## Y₄Sc in I4/m, tetragonal
DFT-PBEsol results
conventional cell volume (Z = 2): 292.9 Å³

## Tm₄Nb₂O₁₁ in Cm, monoclinic
DFT-PBE results
volume of the unit cell (Z = 2): 424.3 Å³
volume per atom: 12.48 Å³

## DyPd₄P₃ in P4/mmm, tetragonal
DFT (r2SCAN) results
volume of the unit cell (Z = 1): 127.9 Å³
volume per atom: 15.99 Å³

## IrRuRh4Ni2Al8 in Imm2
SOGGA results
volume of the unit cell (32 atoms): 409.7 Å³

## LiMgPt₂ in Fm-3m, cubic
DFT-PBEsol results
volume of the unit cell: 222.9 Å³
number of formula units Z: 4

## Cd6S3Se2Te in R3m
DFT (r2SCAN) results
unit cell volume (hexagonal axes, 36 atoms): 1010 Å³

## BeZnGe₂As₄ in I-42m, tetragonal
r²SCAN+rVV10 results
cell volume: 333.3 Å³
number of atoms in the cell: 16

## UNTe in P4/nmm, tetragonal
rVV10 results
unit cell volume: 129.9 Å³
number of formula units Z: 2
volume per atom: 21.66 Å³

## Zn₃SeTe₂ in Cc, monoclinic
PET-OMat-S (machine-learned potential) results
unit cell volume (Z = 4): 659.7 Å³
volume per atom: 27.49 Å³

## orthorhombic lanthanum rhodate
PET-MAD-S 1.6 (machine-learned potential) results
cell volume (20 atoms): 250.9 Å³
volume per atom: 12.54 Å³

## KCuSc₂Se₄ in Cmcm, orthorhombic
DFT (r2SCAN) results
unit-cell volume (32 atoms): 736.6 Å³

## Ta₃ZrC₄ in Cmmm, orthorhombic
DFT-PBEsol results
volume of the unit cell: 181.5 Å³
number of formula units Z: 2

## ScPdGa in Cmcm, orthorhombic
DFT (LDA) results
cell volume: 196.6 Å³
number of formula units Z: 4

## Ca₃Ga₃Ge₃O₁₄ in P321, trigonal
DFT (r2SCAN) results
conventional cell volume (23 atoms): 285.2 Å³
volume per atom: 12.40 Å³

## Fe₂GaGe in Fm-3m, cubic
DFT-PBEsol results
unit cell volume (16 atoms): 186.5 Å³

## Mn₄AlBi₂Sb₂ in P4₂/m, tetragonal
DFT (r2SCAN) results
volume of the conventional unit cell (18 atoms): 407.0 Å³
volume per atom: 22.61 Å³

## baddeleyite (zirconia)
DFT-PBEsol results
volume of the conventional unit cell (Z = 4): 139.6 Å³

## MoCo₃ in Pmmn, orthorhombic
EAM (force field) results
remark: doubtful: it relaxed to a cell whose proportions differ from the given one's by over 8%
unit cell volume: 96.99 Å³
number of atoms in the cell: 8

## TiAg in P4/mmm, tetragonal
DFT (r2SCAN) results
unit cell volume (2 atoms): 33.54 Å³
volume per atom: 16.77 Å³

## YBO₂Se in Cmc2₁, orthorhombic
DFT-PBEsol results
cell volume: 381.9 Å³
number of atoms in the cell: 20

## GaO in P63mc
DFT-PBEsol results
cell volume V (4 atoms): 53.00 Å³

## dysprosium oxide in P-3m1, trigonal
DFT (r2SCAN) results
conventional cell volume: 67.40 Å³
number of formula units Z: 1

## Pd₃Bi₂Sb₂ in C2/m, monoclinic
DFT (r2SCAN) results
unit cell volume: 321.9 Å³
number of formula units Z: 2

## ZnGa2Se2 in R-3m
DFT (r2SCAN) results
volume of the conventional unit cell (hexagonal axes): 408.1 Å³
number of atoms in the cell: 15